Simulation summary

1. Ti3Co2PtSi3 in Cm, +3% uniaxial strain along [001]: CHGNet 0.3.0 (machine-learned potential) E_strain 3.524 meV atom⁻¹, uniaxial stress (tension positive) 2.540 GPa
2. MgZn₄SeTe₄ in #44, -1.2% uniaxial strain along [001]: MACE-MPA-0 (machine-learned potential) E_strain 0.403 meV atom⁻¹, uniaxial stress (tension positive) -0.358 GPa
3. In₂Ti₂O₇ in #12, -3% biaxial strain in the (001) plane: r2SCAN meta-GGA E_strain 17.39 meV atom⁻¹, mean in-plane stress σ∥ (positive = tensile) -6.938 GPa
4. As2SSe2 in R-3m, -1.5% biaxial strain in the (0001) plane: r2SCAN+D3(BJ) E_strain 4.594 meV atom⁻¹, mean in-plane stress σ∥ (positive = tensile) -2.277 GPa
5. MgSnP₂O₈ in #12, +1% biaxial strain in the (010) plane, other dimensions held: r2SCAN meta-GGA E_strain 0.797 meV atom⁻¹, mean in-plane stress σ∥ (positive = tensile) 1.724 GPa
6. InS in Pnnm, +1% biaxial strain in the (001) plane, other dimensions held: MACE-MPA-0 (machine-learned potential) E_strain 1.507 meV atom⁻¹, mean in-plane stress σ∥ (positive = tensile) 0.948 GPa
7. Cd4Te3Se in P-43m, +1.6% biaxial strain in the (001) plane, other dimensions held: r2SCAN meta-GGA (remark: doubtful) E_strain 4.045 meV atom⁻¹
8. rhombohedral antimony(III) telluride in #166, +1.2% shear strain between [11-20] and [1-100]: rev-vdW-DF2 E_strain 0.398 meV atom⁻¹, σ_shear 0.326 GPa
9. Ba₉Ge₄O in #87, +1.5% uniaxial strain along [001]: DFT (PBEsol) E_strain 1.061 meV atom⁻¹, uniaxial stress (tension positive) 0.675 GPa
10. Bi2WO6 in C2/m, -3% uniaxial strain along [010]: PET-OMat-S+D3(BJ) (machine-learned potential) E_strain 13.00 meV atom⁻¹, uniaxial stress (tension positive) -9.822 GPa
11. chalcopyrite cadmium germanium arsenide in #122, +3.6% shear strain between [001] and [110]: DFT (PBEsol) E_strain 3.877 meV atom⁻¹, σ_shear 1.385 GPa
12. AgGe₂Te₃ in #15, -1% biaxial strain in the (010) plane: CHGNet 0.3.0 (machine-learned potential) E_strain 0.459 meV atom⁻¹, mean in-plane stress σ∥ (positive = tensile) -0.266 GPa
13. GeSiC₂ in #160, +3.6% shear strain between [1-100] and [0001]: DFT (PBEsol) E_strain 4.916 meV atom⁻¹, σ_shear 3.715 GPa
14. rock salt gallium nitride, -1% biaxial strain in the (111) plane: PET-OMat-S+D3(BJ) (machine-learned potential) E_strain 3.259 meV atom⁻¹, mean in-plane stress σ∥ (positive = tensile) -5.583 GPa
15. CaTiGe₂O₇ in #5, +1% biaxial strain in the (001) plane, other dimensions held: MACE-MPA-0 (machine-learned potential) E_strain 2.139 meV atom⁻¹, mean in-plane stress σ∥ (positive = tensile) 2.637 GPa
16. CdSnZn₂Te₄ in #82, +1.5% uniaxial strain along [001], other dimensions held: DFT-LDA E_strain 1.038 meV atom⁻¹, uniaxial stress (tension positive) 0.723 GPa